DFT results

According to r²SCAN shifted to the HSE06 gap, thulium vanadate (space group I4₁/a, tetragonal) has a refractive index n (λ → ∞) of 2.18, a high-frequency relative permittivity of 4.77, a real refractive index (589 nm) of 2.25, an optical anisotropy Δn in the long-wavelength limit of 0.130, a birefringence at a wavelength of 589 nm of 0.145 and an Abbe's number of 24.
At the derived from G0W0@HSE06 level, rubidium ditungstate (space group C2/c, monoclinic) (start: HSE06) shows an Eg(G0W0) − Eg(HSE06) of 1.82 eV.
According to DFT-r2SCAN, VCr₂Ga (space group Ama2, orthorhombic) has a first moment of the normalized vanadium partial phonon density of states of 210 cm-1, a first moment of the normalized chromium partial phonon density of states of 199 cm-1 and a first moment of the normalized gallium partial phonon density of states of 183 cm-1.
At the r²SCAN+rVV10 level, TlPbGeTe₃ (space group P2₁/m, monoclinic) shows a Te 5s partial density of states at the Fermi level per eV per Te atom of 0.007 and a Te 5p partial density of states at the Fermi level per eV per Te atom of 0.18.
At the DFT-HSE06 level, Pd2AgGa (space group P4/mmm) shows a N(E) within ~0.2 eV of EF of 0.243 states/eV per atom and a ⟨vF⟩ of 10.38 10⁵ m/s.
At the r²SCAN+SOC level, cubic distrontium silicide shows a r²SCAN bandgap including SOC of 0.51 eV.
At the DFT-r2SCAN level, Pt₃Ge₂Sb (space group P2₁, monoclinic) shows a mean atomic volume of 18.4 A^3/atom.
At the DFT-r2SCAN level, the (111) surface of Y₆In₂O (space group Fm-3m, cubic) (outermost layer half a plane of O, subsurface Y₃In) shows an E_surf of 0.89 J/m².
According to DFT-r2SCAN, MgZrMn₄ (space group F-43m, cubic) has a mean local plus induced spin moment per Mn atom of 2.98 Bohr magnetons.
At the r²SCAN with HSE06 band edges level, Be vacancy in Be2Ge2AsP3 (space group C2) shows a (2+/+) defect level above the top of the valence band of 0.23 eV, a (2+/+) defect level below the bottom of the conduction band of 1.25 eV, a (+/0) defect level above the top of the valence band of 0.44 eV, a donor ionization energy (+/0) of 1.04 eV, an acceptor ionization energy (0/−) of 0.63 eV and a (0/−) defect level below the bottom of the conduction band of 0.85 eV.
At the PET-OMat-S+D3(BJ) (machine-learned potential) level, tellurium trioxide (space group Pnnm, orthorhombic) (remark: without LO-TO splitting) shows a highest Γ-point phonon frequency of 775 cm-1.
At the r²SCAN+rVV10 level, hexagonal WN(10-10) grown on tetragonal Hf₂Si(211), coincidence cell 3 shows a work of separation W_sep of 3.68 J/m², a shortest film–substrate distance of 1.80 Å and a junction contact potential of 0.899 eV.